First-principles data

Li2CuNbS4 [Pmn2_1, #31] | r2SCAN meta-GGA | cell volume V (16 atoms) 329.9 Å³